Computed values

* pseudobrookite cobalt dititanate: r2SCAN+U with independent particles and r2SCAN+U's gap, at long wavelengths long-wave birefringence by independent particles 0.130, long-wave refractive index by independent particles 2.31
* AgGa(SO₄)₂ in C2/m, free carriers (electrons): r2SCAN with spin–orbit coupling Seebeck coefficient at 900 K (doping 1e+18 per cm³) -544 μV/K, Seebeck coefficient at 900 K (doping 1e+19 per cm³) -348 μV/K, Seebeck coefficient at 900 K (doping 1e+20 per cm³) -164 μV/K
* IrIn₂ in I4/mcm: r²SCAN shear modulus 42.8 GPa, Young's modulus 111 GPa, Poisson ratio 0.30, density 11.6 g/cm³, hydrostatic bulk modulus 91.4 GPa, universal anisotropy index 0.55
* MoCrGa in I4mm: r²SCAN states at the Fermi level 0.30 per eV per atom
* Co₂In₂O₇ in I4₁/amd: r2SCAN+U mean Bader charge (Co) 1.71 e, mean Bader charge (In) 2.01 e, mean Bader charge (O) -1.06 e
* Pa₆CCl₁₅ in I4mm: r2SCAN+rVV10 shifted to the HSE06 gap computed onset above band gap 0.24 eV, onset of direct absorption at 10 per μm 1.16 eV, direct absorption at 589 nm 22 per μm, efficiency of an ideal solar cell 0.5 μm thick by direct absorption 23.7 %
* Ba₂Sc₂O₅ in Pbam, temperature: 300: Boltzmann equation in the hybrid HSE06 mean lattice thermal conductivity at 300 K by the Boltzmann equation in HSE06 3.75 W/(m K), lattice thermal conductivity in its worst direction at 300 K by the Boltzmann equation in HSE06 3.44 W/(m K), ratio of the best direction's lattice thermal conductivity to the worst's at 300 K by the Boltzmann equation in HSE06 1.24, mean width of the phonons, as a share of their frequency, at 300 K by the Boltzmann equation in HSE06 2.77 %, share of the lattice thermal conductivity that is tunnelling between modes at 300 K by the Boltzmann equation in HSE06 12.64 %
* Cs₂PaNp₃O₁₂ in P1̄: r²SCAN magnetisation 0.066 T